Fe2Co [P4/mmm] by r2SCAN => net magnetic moment per formula unit 7.36 μB
Fr2MoCuI6 [Fm-3m] by PBE0 (remark: not the ground state) => net magnetic moment per formula unit 3.0 μB
FeCrTeO6 [Cmmm] by r2SCAN => net magnetic moment per formula unit 0.00 μB
Co2ZnPb [Immm] by HSE06 (remark: doubtful: this method may have relaxed the cell to another structure than the given one; another spin order may be lower) => net magnetic moment per formula unit 3.90 μB
TlCrSe2 [R-3m] by r2SCAN => net magnetic moment per formula unit 3.01 μB
MnIr4Ga3 [Pmmm] by r2SCAN => net magnetic moment per formula unit 0.00 μB
Sc2CoPt9 [P4/mmm] by r2SCAN => net magnetic moment per formula unit 0.00 μB
Li4Ta3NbO12 [R3] by r2SCANh => net magnetic moment per formula unit 0.00 μB
Hg4MnSe4Te [I-4] by PBEsol (remark: another spin order may be lower) => net magnetic moment per formula unit 4.95 μB
CaAl2SiN4 [I-42m] by HSE06 => net magnetic moment per formula unit 0.00 μB
Rb2MoH4Br2 [I4/mmm] by LDA (remark: another spin order may be lower) => net magnetic moment per formula unit 2.00 μB
TbNiGe [Pnma] by r2SCAN (remark: 4f moments left out) => net magnetic moment per formula unit 0.00 μB
TiTaC2 [P4/mmm] by r2SCAN => net magnetic moment per formula unit 0.00 μB
Fe5Pt3 [Cmmm] by r2SCAN => net magnetic moment per formula unit 16.5 μB
Co2MnSn [Fm-3m] by HSE06 (remark: in its own antiferromagnetic order) => net magnetic moment per formula unit 0.00 μB
Bi2NbSbO8 [C2] by r2SCAN+rVV10 => net magnetic moment per formula unit 0.00 μB